{"formula": "Cd4Hg4Se7Te", "sg": "Pmm2", "xc": "PBEsol", "unit-cell volume [Å³]": 469.0, "number of atoms in the cell": 16}
{"formula": "Sc7ZrN8", "sg": "No. 225", "xc": "r2SCAN", "unit-cell volume [Å³]": 732.2, "number of atoms in the cell": 64}
{"formula": "Ti2InN3", "sg": "No. 164", "xc": "MACE-MPA-0 (machine-learned potential)", "unit-cell volume (6 atoms) [Å³]": 64.42}
{"formula": "1T-SiTe2", "sg": "P-3m1", "xc": "rVV10", "unit-cell volume [Å³]": 86.14, "number of formula units Z": 1}
{"formula": "ErPdSi", "sg": "No. 44", "xc": "PBE", "unit-cell volume (Z = 4) [Å³]": 222.5, "volume per atom [Å³]": 18.54}
{"formula": "La4Mg3FeNi16", "sg": "No. 215", "xc": "r2SCAN", "unit-cell volume (Z = 1) [Å³]": 351.4}
{"formula": "Zn3(SO4)2(TeO3)", "sg": "P1", "xc": "r2SCAN", "unit-cell volume [Å³]": 244.5, "number of formula units Z": 1}
{"formula": "rock-salt MnO", "xc": "PBE+U", "unit-cell volume [Å³]": 91.68, "number of formula units Z": 4, "volume per atom [Å³]": 11.46}
{"formula": "ZrTi3Si4", "sg": "No. 6", "xc": "LDA", "unit-cell volume [Å³]": 119.8, "number of formula units Z": 1, "volume per atom [Å³]": 14.97}
{"formula": "NbP2", "sg": "No. 36", "xc": "r2SCAN", "unit-cell volume (12 atoms) [Å³]": 194.8, "volume per atom [Å³]": 16.23}
{"formula": "delta-WN", "sg": "P-6m2", "xc": "LDA", "unit-cell volume (Z = 1) [Å³]": 19.95}
{"formula": "rhombohedral perovskite PrAlO3", "xc": "r2SCAN", "unit-cell volume (hexagonal axes, 30 atoms) [Å³]": 322.5}
{"formula": "TaPd6Bi", "sg": "No. 123", "xc": "rev-vdW-DF2", "unit-cell volume (8 atoms) [Å³]": 133.7}
{"formula": "Cs2BeCrSe4", "sg": "No. 70", "xc": "r2SCAN+rVV10", "unit-cell volume (Z = 8) [Å³]": 2001}
{"formula": "SrPd2Ge2", "sg": "No. 139", "xc": "r2SCAN", "unit-cell volume [Å³]": 199.1, "number of formula units Z": 2}
{"formula": "rock-salt ZnO", "xc": "rev-vdW-DF2", "unit-cell volume [Å³]": 79.91, "number of atoms in the cell": 8}
{"formula": "V3Fe2Si", "sg": "No. 227", "xc": "PBE", "unit-cell volume [Å³]": 1182, "number of atoms in the cell": 96, "volume per atom [Å³]": 12.31}
{"formula": "Sc3SnO", "sg": "No. 221", "xc": "r2SCAN", "unit-cell volume [Å³]": 87.15, "number of atoms in the cell": 5}
{"formula": "Mg3Hg2S2Te3", "sg": "Cm", "xc": "SevenNet-0 (machine-learned potential)", "unit-cell volume [Å³]": 615.0, "number of atoms in the cell": 20, "volume per atom [Å³]": 30.75}
{"formula": "GaAl4As4P", "sg": "I-4m2", "xc": "PBEsol", "unit-cell volume [Å³]": 447.3, "number of formula units Z": 2}
{"formula": "TaO2F", "sg": "No. 123", "xc": "PBEsol", "unit-cell volume (Z = 1) [Å³]": 60.60}
{"formula": "TiIr5", "sg": "No. 65", "xc": "r2SCAN+SOC", "unit-cell volume [Å³]": 171.4, "number of formula units Z": 2, "volume per atom [Å³]": 14.29}
{"formula": "Mg2ZrO4", "sg": "No. 55", "xc": "r2SCAN-L", "unit-cell volume (14 atoms) [Å³]": 159.9}
{"formula": "MgZn4O5", "sg": "No. 119", "xc": "PBEsol", "unit-cell volume (20 atoms) [Å³]": 235.7, "volume per atom [Å³]": 11.79}
{"formula": "CoNi6Sb", "sg": "P4/mmm", "xc": "PBEsol", "unit-cell volume (8 atoms) [Å³]": 91.60}
{"formula": "Zr2At3Cl3", "sg": "No. 38", "xc": "r2SCAN+rVV10", "unit-cell volume (Z = 2) [Å³]": 563.8}
{"formula": "Cu3Ni", "sg": "No. 139", "xc": "r2SCAN-L", "unit-cell volume [Å³]": 91.35, "number of formula units Z": 2}
{"formula": "V3CoNi2Si3", "sg": "No. 156", "xc": "PBEsol", "unit-cell volume [Å³]": 119.2, "number of atoms in the cell": 9, "volume per atom [Å³]": 13.25}
{"formula": "Sc4Pd2AuGa", "sg": "R-3m", "xc": "r2SCAN", "unit-cell volume (hexagonal axes) [Å³]": 445.0, "number of atoms in the cell": 24}
{"formula": "CuPd5As", "sg": "No. 123", "xc": "PBEsol", "unit-cell volume [Å³]": 104.0, "number of atoms in the cell": 7}
{"formula": "SnPtMo2S8", "sg": "No. 187", "xc": "rVV10", "unit-cell volume [Å³]": 240.7, "number of atoms in the cell": 12, "volume per atom [Å³]": 20.06}
{"formula": "Pb3F5I", "sg": "No. 36", "xc": "SevenNet-l3i5 (machine-learned potential)", "remark": "doubtful: it relaxed to a cell whose proportions differ from the given one's by over 8%", "unit-cell volume [Å³]": 810.5, "number of formula units Z": 4}